DFT results

Calculations on Rb3Cu2Ti2Cl13 (rubidium copper titanium chloride) [No. 25] with r²SCAN+rVV10 yield a cell volume V (Z = 1) of 496.6 Å³.
With DFT-PBEsol, we obtain for Mn3CdZn2 intermetallic [No. 65] (remark: doubtful) a volume of the conventional unit cell of 167.4 Å³ and a number of atoms in the cell of 12.